Calculated properties

ScAlN$_2$ (I4$_1$/amd)
functional: DFT (LDA)
unit cell volume: 154.7 Å³
number of formula units Z: 4

MAX-phase Ta$_2$GaC
functional: DFT (r2SCAN)
unit cell volume: 113.2 Å³
number of atoms in the cell: 8

BaPtMnGa (Cm)
functional: SevenNet-l3i5 (machine-learned potential)
volume of the conventional unit cell: 204.2 Å³
number of atoms in the cell: 8

CdRhNiTl (F$\bar{4}$3m)
functional: HISS
unit cell volume: 255.6 Å³
number of formula units Z: 4

Cs$_3$Rh$_2$H$_9$ (P6$_3$/mmc)
functional: DFT (r2SCAN)
unit-cell volume: 525.3 Å³
number of atoms in the cell: 28

ThRu$_3$B$_2$ (P6/mmm)
functional: DFT (r2SCAN)
cell volume (Z = 1): 81.00 Å³

rocksalt gallium telluride
functional: BEEF-vdW
unit cell volume (Z = 4): 215.0 Å³

Hf$_3$CP$_2$ (Immm)
functional: DFT (PBEsol)
unit-cell volume (12 atoms): 188.5 Å³

Ba2RuHgN (P4/mmm)
functional: hybrid DFT (HSE06)
unit-cell volume: 128.9 Å³
number of formula units Z: 1
volume per atom: 25.78 Å³

Co$_4$Ni$_8$Zn$_3$Ga (P4/mmm)
functional: DFT (r2SCAN)
unit cell volume: 178.4 Å³
number of atoms in the cell: 16

Y$_2$CoGa$_2$ (C2/m)
functional: PET-OMat-S (machine-learned potential)
volume of the unit cell (Z = 4): 410.4 Å³

CoAu$_3$Sn$_4$ (P$\bar{3}$m1)
functional: DFT (LDA)
cell volume (Z = 1): 160.6 Å³
volume per atom: 20.08 Å³

Hf$_{12}$O$_{23}$ (P1)
functional: SCAN
volume of the conventional unit cell: 496.6 Å³
number of formula units Z: 1

karelianite (vanadium sesquioxide)
functional: PET-OMat-S (machine-learned potential)
remark: doubtful: it relaxed to a cell whose proportions differ from the given one's by over 8%
unit cell volume (hexagonal axes): 321.7 Å³
number of atoms in the cell: 30

Sb$_2$O$_2$ICl (Cm)
functional: r²SCAN+rVV10
volume of the conventional unit cell: 273.7 Å³
number of formula units Z: 2

Na$_3$AlAs$_2$ (Ibam)
functional: r²SCAN+rVV10
cell volume V: 567.4 Å³
number of formula units Z: 4
volume per atom: 23.64 Å³

Mg6CoNi2 (P2)
functional: MACE-MPA-0 (machine-learned potential)
cell volume: 311.6 Å³
number of atoms in the cell: 18

MoTc$_3$Al$_2$B$_4$ (Cmcm)
functional: DFT (r2SCAN)
cell volume (Z = 4): 415.6 Å³
volume per atom: 10.39 Å³

TiO$_2$ (titanium dioxide) (Fd$\bar{3}$m)
functional: CHGNet 0.3.0 (machine-learned potential)
unit cell volume: 604.0 Å³
number of atoms in the cell: 48

LiC$_{12}$ (P6/mmm)
functional: DFT (LDA)
unit-cell volume (13 atoms): 108.2 Å³
volume per atom: 8.326 Å³

YVCo$_3$ (Fm$\bar{3}$m)
functional: DFT (r2SCAN)
volume of the conventional unit cell: 1752 Å³
number of atoms in the cell: 120
volume per atom: 14.60 Å³

Fe2TiSi (Fm-3m)
functional: DFT (r2SCAN)
volume of the unit cell: 179.8 Å³
number of formula units Z: 4

ZrS$_2$ (zirconium disulfide) (Fd$\bar{3}$m)
functional: DFT (LDA)
conventional cell volume (Z = 16): 1058 Å³

MgPtSn (F-43m)
functional: PET-MAD-S 1.6 (machine-learned potential)
cell volume (Z = 4): 252.6 Å³

TbMn$_2$Ge$_2$ (I4/mmm)
functional: DFT (PBE)
cell volume (10 atoms): 168.9 Å³

Fe$_3$Pd$_8$ (C2/m)
functional: r²SCAN+rVV10
cell volume V: 311.3 Å³
number of atoms in the cell: 22
volume per atom: 14.15 Å³

La2AsICl (P3m1)
functional: r²SCAN+rVV10
cell volume (Z = 1): 164.3 Å³

Y2CdGe2 (P4/mbm)
functional: DFT (r2SCAN)
unit cell volume (Z = 2): 223.5 Å³
volume per atom: 22.35 Å³

SrZnSi$_2$O$_6$ (C2/c)
functional: DFT (PBEsol)
unit cell volume (Z = 4): 466.2 Å³
volume per atom: 11.66 Å³

Zr$_2$AgAs$_4$ (P$\bar{4}$m2)
functional: DFT (PBEsol)
unit-cell volume: 134.5 Å³
number of formula units Z: 1
volume per atom: 19.21 Å³

CdHgS$_2$ (R3m)
functional: AM05
volume of the unit cell (hexagonal axes): 305.0 Å³
number of formula units Z: 3

ZnTeO$_3$ (zinc tellurite) (Pnma)
functional: DFT (r2SCAN)
volume of the unit cell (Z = 4): 244.8 Å³